Zr4CoN2 (zirconium cobalt nitride) (Cmcm, orthorhombic); r2SCAN, harmonic; max. phonon freq. (r2SCAN) 493 cm-1; min. cell-doubling phonon freq. (r2SCAN, imaginary as negative) 51 cm-1; ratio of the frequencies just above and just below the lowest phonon gap in r2SCAN (1 for a gapless spectrum) 1.59; CV per unit volume at 298 K (r²SCAN, harmonic) 2.377 MJ/(m³·K)
K7Th6F31 (potassium thorium fluoride) (R3, rhombohedral); r2SCAN, harmonic; max. phonon freq. (r2SCAN) 525 cm-1; min. cell-doubling phonon freq. (r2SCAN, imaginary as negative) 34 cm-1; ratio of the frequencies just above and just below the lowest phonon gap in r2SCAN (1 for a gapless spectrum) 1.06; r2SCAN rms vibrational amplitude of F per Cartesian direction at 0 K 0.0687 Å; centroid of the r2SCAN partial phonon DOS of F 252 cm-1; fluorine mean force constant ⟨F⟩ calculated with r2SCAN 86 N/m
intermetallic Na2Au (I4/mcm, tetragonal); r2SCAN, harmonic; max. phonon freq. (r2SCAN) 190 cm-1; min. cell-doubling phonon freq. (r2SCAN, imaginary as negative) 23 cm-1; ratio of the frequencies just above and just below the lowest phonon gap in r2SCAN (1 for a gapless spectrum) 1; r2SCAN rms vibrational amplitude of Au per Cartesian direction at 0 K 0.03981 Å; mean vibration frequency of gold atoms with the r²SCAN meta-GGA 66 cm-1; gold mean force constant ⟨F⟩ calculated with r2SCAN 62 N/m
ZnTi3N2 (zinc titanium nitride) (P63/mmc, hexagonal); r2SCAN, harmonic; max. phonon freq. (r2SCAN) 620 cm-1; min. cell-doubling phonon freq. (r2SCAN, imaginary as negative) 40 cm-1; ratio of the frequencies just above and just below the lowest phonon gap in r2SCAN (1 for a gapless spectrum) 1.33; r2SCAN rms vibrational amplitude of Zn per Cartesian direction at 0 K 0.0497 Å; mean vibration frequency of zinc atoms with the r²SCAN meta-GGA 122 cm-1; zinc mean force constant ⟨F⟩ calculated with r2SCAN 68 N/m